r2SCAN+rVV10 predicts that NaTlTeCl6 in P-31c has a volume of the conventional unit cell of 549.9 Å³, a number of formula units Z of 2 and a volume per atom of 30.55 Å³.
r2SCAN+rVV10 predicts that Ge3S2Se3Sn2 in R3m has a volume of the conventional unit cell (hexagonal axes) of 708.9 Å³, a number of formula units Z of 3 and a volume per atom of 23.63 Å³.
r2SCAN+rVV10 gives LiPdSnY in F-43m a volume of the conventional unit cell (16 atoms) of 299.4 Å³.
r2SCAN+rVV10 predicts that O6PbSr2Zr in Pm has a volume of the conventional unit cell of 186.9 Å³ and a number of formula units Z of 1.